Computed values

r2SCAN+rVV10 shifted to the HSE06 gap predicts that Fr5AgO2Te (P4/mmm) has a no(589 nm) of 2.06 and a real part of the refractive index for E ∥ c at 589 nm of 2.14.
HSE06+SOC predicts that holes in Pt3Ga7 (Im-3m) has a Seebeck coefficient (1e+18 cm⁻³ doping, 300 K) of -1 uV/K, a Seebeck coefficient (1e+19 cm⁻³ doping, 300 K) of -1 uV/K, a Seebeck coefficient (1e+20 cm⁻³ doping, 300 K) of 0 uV/K and a Seebeck coefficient (1e+21 cm⁻³ doping, 300 K) of -4 uV/K.
GW (G0W0@r2SCAN) predicts that scheelite-type SrMoO4 (I41/a) has a theoretical VBM–CBM gap of 6.23 eV.
DFT (r2SCAN) gives IrPdZnGa (#216) an unscreened plasma energy of the conduction electrons of 6.29 eV, an energy of the lowest plasmon mode of 19.14 eV, a plasmonic quality factor −ε1/ε2 at 633 nm of 0.24, a fraction of incident sunlight absorbed by an opaque specimen of 38 %, a fraction of daylight transmitted by a 10-nm-thick film of 31 % and an average interband dielectric loss factor ε″ over the 800–2500 nm band of 23.
DFT (r2SCAN) gives ZrFe4Zn8 (#139) an average Bader volume of Zr of 15.7 Å3, an average Bader volume of Fe of 13.0 Å3 and an average Bader volume of Zn of 14.4 Å3.
r2SCAN+U gives La2NiZrO6 (P21/c) an atomic volume of 13.2 Å³/atom.
r2SCAN+rVV10 predicts that LiTlZn2Br6 (#15) has a Vzz(Li) of -0.058 ×10²¹ V/m², an EFG asymmetry (Li) of 0.69, an abs(CQ) for Li of 0.056 MHz, a highest zero-field quadrupole resonance frequency of the Li nuclei of 0.030 MHz, a Vzz(Tl) of -9.51 ×10²¹ V/m² and an EFG asymmetry (Tl) of 0.23.
DFT (r2SCAN) predicts that Ir5Pd (P4/mmm) has a density of electronic states g(E) within roughly 0.2 eV on either side of the Fermi level of 1.020 states/eV per atom, a Voigt–Reuss–Hill shear modulus of 186.0 GPa, a polycrystalline Young's modulus (Hill) of 470.2 GPa, an elastic stiffness constant C11 of 620.3 GPa, an elastic stiffness constant C12 of 174.1 GPa and an elastic stiffness constant C13 of 226.1 GPa.
DFT (LDA) gives SrGe2I6 (#12) (+1% biaxial strain in the (001) plane) a theoretical VBM–CBM gap of 2.14 eV.
hybrid DFT (HSE06) predicts that Ga vacancy in SrGa2O4 (P21) (site 2a at 0.29 0.33 0.81) has a (3+/2+) level relative to the valence band maximum of 0.81 eV, a (3+/2+) level's depth below the conduction band minimum of 4.00 eV, a (2+/1+) level relative to the valence band maximum of 1.35 eV, a (2+/1+) level's depth below the conduction band minimum of 3.46 eV, a (1+/1-) level relative to the valence band maximum of 1.85 eV and a (1+/1-) level's depth below the conduction band minimum of 2.96 eV.
rev-vdW-DF2 predicts that pseudowollastonite-type strontium metasilicate has an E_form of -3.16 eV per atom. As measured, it has a formation enthalpy of -1633.9 kJ/mol (298 K).
r2SCAN with HSE06 band edges predicts that a molybdenum substitutional on vanadium (Mo_{V}) in CaZrV2O8 (#119) (site 2b at 0 0 0.5) (remark: further charges may be stable) has a zero-phonon line energy E_ZPL for capture of a hole by the defect with charge 0 of 3.55 eV, an E_rel (h⁺ capture at q = 0) of 0.99 eV, a mean phonon energy ħω for hole capture at q = 0 of 89 meV, a S (Huang–Rhys, lower bound) for h⁺ capture at q = 0 of 11.1, a classical hole capture barrier (q = 0) of 1.66 eV and a free-to-bound emission peak (radiative hole capture, initial q = 0) of 2.56 eV.
DFT (PBEsol) gives GaB2As3 (P63mc) (-0.5% biaxial strain in the (0001) plane) a density of electronic states g(E) within roughly 0.4 eV on either side of the Fermi level of 0.116 states/eV per atom, an E(ε) − E(0) of 0.653 meV/atom and an average of the two in-plane principal stresses (tension taken as positive) of -1.235 GPa.
vdW-DF3-opt2 gives neutral antisite arsenic on the gallium sublattice (As_{Ga}) (site 2 of 3) in In5Ga3As4Sb4 (#1) (32-atom cell, from the pure elements) (remark: doubtful: it includes the strain energy of another functional's geometry) a defect formation energy of 1.28 eV.
DFT (r2SCAN) predicts that Tb3WO6(BO3) (#173) has a u_rms,∥c(O, 298 K) of 0.082 angstrom and a 298 K rms displacement ⟨u_⊥c²⟩^(1/2) of oxygen atoms of 0.083 angstrom.
DFT (r2SCAN) gives Nb2Al2GeSi (Pmma) a modulus of elasticity in shear of 100 GPa and an E-modulus of 244 GPa.
DFT (r2SCAN) gives the (131) surface of Ni2RhP (Cmcm) (no spin) a WF of 4.84 eV.
r2SCAN+U predicts that Nd3FeO6 (#36) has a number of 5d electrons per neodymium atom in filled states of 1.2, a band center ε_5d − E_VBM of occupied Nd states of -2.32 eV, a number of 3d electrons per iron atom in filled states of 5.7, a band center ε_3d − E_VBM of occupied Fe states of -4.88 eV, a number of 2p electrons per oxygen atom in filled states of 4.9 and a band center ε_2p − E_VBM of occupied O states of -1.79 eV.
r2SCAN+rVV10 predicts that Na8UO6 (#148) (at 600 K) has a phonon frequency below which 50% of the heat is carried of 47 1/cm and a phonon frequency below which 90% of the heat is carried of 86 1/cm.
DFT (r2SCAN) gives a random mixed crystal of Cu2ZnSi0.375Ge0.625S4 (#31) an energy of mixing of 0.8 meV/atom, a regular-solution coefficient of the mixing energy of 0.028 eV per shared site, a ρ_calc of 4.27 g/cm³ and a relative volume of mixing ΔV_mix/V_Vegard of 0.0 %.
DFT (r2SCAN) gives SrGeN2 (#15) a number of 4s electrons per germanium atom in filled states of 0.9, a band center ε_4s − E_VBM of occupied Ge states of -9.60 eV, a number of 4p electrons per germanium atom in filled states of 1.2, a band center ε_4p − E_VBM of occupied Ge states of -3.58 eV, a number of 2p electrons per nitrogen atom in filled states of 4.5 and a band center ε_2p − E_VBM of occupied N states of -1.96 eV.
r2SCAN+rVV10 predicts that Ag2AtF·H2O (#4) has a Vzz(F) of 1.47 ×10²¹ V/m² and an EFG asymmetry (F) of 0.65.
DFT (r2SCAN) predicts that Hf2Nb4C3S3 (#15) has a density of electronic states at εF of 0.29 per eV per atom.
r2SCAN+rVV10 predicts that Fe3GeTe2 (P63/mmc) has a Fe 3d PDOS at EF (states/eV/Fe atom) of 0.36, a Ge 4s PDOS at EF (states/eV/Ge atom) of 0.054, a Ge 4p PDOS at EF (states/eV/Ge atom) of 0.14, a Te 5s PDOS at EF (states/eV/Te atom) of 0.005 and a Te 5p PDOS at EF (states/eV/Te atom) of 0.44.